First-principles data

DFT (r2SCAN) predicts that orthorhombic Th₄N₄S₃ [Amm2, orthorhombic] has a magnetic moment per formula unit of 0.00 μB.

DFT (PBEsol) gives monoclinic Ni₈PdCo₃ [C2/m, monoclinic] (remark: another spin order may be lower) a magnetic moment of 10.50 μB/formula unit.

r²SCAN+rVV10 predicts that rhombohedral Zn₄NaAs₃ [R3̄m, rhombohedral] has a total spin moment of 0.00 μB/formula unit.

DFT (r2SCAN) predicts that low cristobalite (SiO₂) has a magnetic moment of 0.00 μB/formula unit.

r²SCAN+rVV10 gives orthorhombic Pd₃Te₂ [Cmcm, orthorhombic] a total spin moment per formula unit of 0.00 μB.

DFT (r2SCAN) gives orthorhombic Y₂Ca₂SiS₃ [Pmmn, orthorhombic] a net moment per formula unit of 0.00 μB.

rev-vdW-DF2 predicts that cubic Li₃NaO₂ [Pn3̄m, cubic] has a net magnetic moment per formula unit of 0.00 μB.

DFT (r2SCAN) gives tetragonal InSc₄ [I4/m, tetragonal] a magnetic moment of 2.56 μB per formula unit.